MoGeO4 (I41md); DFT (PBEsol); conventional cell volume (Z = 4): 249.5 Å³